Calculated properties

According to DFT (r2SCAN), CuZnP2O7 (space group P-1) has an elastic constant (C44) of 43.1 GPa, an elastic constant (C55) of 70.0 GPa, an elastic constant (C66) of 72.1 GPa, an elastic constant (C14) of 0.3 GPa, an elastic constant (C15) of 36.3 GPa and an elastic constant (C16) of -0.1 GPa.
At the DFT (r2SCAN) level, ScCuGe₂ (space group Cmcm) shows an interband ε2 (0.5 eV) of 64, an interband ε2 (0.75 eV) of 60, an interband ε2 (1 eV) of 53, an interband ε2 (1.25 eV) of 34, an interband ε2 (1.5 eV) of 28 and an interband ε2 (2 eV) of 23.
At the DFT (r2SCAN) level, Heusler Pd₂TiIn shows a density of 9.51 g/cm³, an energy above competing phases of -26 meV/atom, a cohesive energy of 4.44 eV/atom and a states at Fermi level of 0.84 per eV per atom.
At the Boltzmann equation in the hybrid HSE06 level, La₃BiO₆ (space group Cmcm) (temperature: 300) shows a mean lattice thermal conductivity at 300 K by the Boltzmann equation in HSE06 of 3.81 W/(m K), a lattice thermal conductivity in its worst direction at 300 K by the Boltzmann equation in HSE06 of 2.39 W/(m K), a ratio of the best direction's lattice thermal conductivity to the worst's at 300 K by the Boltzmann equation in HSE06 of 2.24, a mean width of the phonons, as a share of their frequency, at 300 K by the Boltzmann equation in HSE06 of 3.43 % and a share of the lattice thermal conductivity that is tunnelling between modes at 300 K by the Boltzmann equation in HSE06 of 10.19 %.
According to DFT (r2SCAN), CdH₂P₂O₇ (space group C2/c) has a bulk modulus of 58 GPa.
According to BEEF-vdW, W₂ReS₄Se₂ (space group Cm) (at 4 GPa) has a density of states within about 0.2 eV of the Fermi level of 0.478 states/eV per atom.
According to DFT (PBEsol), NbCu7 (space group Fm-3m) has a magnetic moment of 0.20 μB per atom.
At the DFT (r2SCAN) level, PdAuO₂ (space group C2/m) shows a volume of 13.6 Å³ per atom.